DFT results

Within GGA-PBEsol, YAuAgAl in No. 216 is found to have a bulk elastic modulus of 105 GPa. A (101̄) slab of Gd₂Si₂O₇ (gadolinium disilicate) in No. 14 (outermost layer O, subsurface O, O and O) was studied in r²SCAN, where its occupied surface-state energy relative to the VBM equals 0.47 eV and its direction-averaged surface stress (tensile positive) equals 1.6 N/m. La₈CoRh₃ in No. 166 was studied in r²SCAN, where its PDOS(EF) of lanthanum 5d orbitals per eV per atom of La equals 0.95, its PDOS(EF) of lanthanum 4f orbitals per eV per atom of La equals 0.082, its PDOS(EF) of cobalt 3d orbitals per eV per atom of Co equals 0.21 and its PDOS(EF) of rhodium 4d orbitals per eV per atom of Rh equals 0.092. Within r²SCAN, PtInGe in No. 166 is found to have a CIELAB lightness L* of 77, a color coordinate a* of 4, a yellowness (b*) of -4 and a C* value in CIELAB color space of 6.